First-principles data

Formula & Symmetry & System & Theory & Result \\
\hline
PdNi2InSb & P3m1 & biaxial ε∥ = +3%, (0001) plane & PBEsol+DMFT & electronic heat capacity coefficient γ 8.565 mJ/(mol K²) \\
vanadium diselenide (VSe2) & R3m & pressurized to 0.5 GPa & PBEsol+DMFT & electronic heat capacity coefficient γ 14.280 mJ/(mol K²) \\
ThCu2P2 & P-3m1 & - & DFT-r2SCAN & isochoric heat capacity (50 K) 37.0 J/(mol K); isochoric heat capacity (100 K) 74.5 J/(mol K); isochoric heat capacity (200 K) 105.5 J/(mol K); isochoric heat capacity (298 K) 115.5 J/(mol K); isochoric heat capacity (600 K) 122.0 J/(mol K); isochoric heat capacity (1000 K) 124.0 J/(mol K) \\
Ni2AuIn & P4/mmm & - & DFT-PBEsol & lowest optical phonon at the zone centre (negative if imaginary) 101.7 cm⁻¹; mean linear thermal expansion coefficient at 300 K 12.98 10⁻⁶/K; mean Grüneisen parameter at 300 K 2.334; heat capacity at constant pressure at 300 K 99.32 J/(mol K); entropy at 298.15 K 147.88 J/(mol K) \\
Ir3Fe & Cmcm & biaxial ε∥ = +2%, (001) plane & PBEsol+DMFT & electronic heat capacity coefficient γ 20.312 mJ/(mol K²) \\
Y2ZnAl3 & R-3m & - & r²SCAN, harmonic, at constant volume & harmonic heat capacity at 298 K by r2SCAN 138.6 J/(mol K) \\
TlCu2(SeO3)2 & P-1 & - & DFT-r2SCAN & energy above hull 73 meV/atom; cohesive energy 3.64 eV/atom; states at Fermi level 0.20 per eV per atom; unenhanced Sommerfeld coefficient 5.1 mJ/(mol K²); density 4.88 g/cm³; formation energy with spin-orbit coupling -0.715 eV/atom \\
Bi3ScS6 & P2_1/m & - & r²SCAN+rVV10 & vibrational entropy (50 K) 56 J/(mol K); vibrational entropy (100 K) 137 J/(mol K); vibrational entropy (200 K) 268 J/(mol K); vibrational entropy (298 K) 358 J/(mol K); vibrational entropy (600 K) 527 J/(mol K); vibrational entropy (1000 K) 653 J/(mol K) \\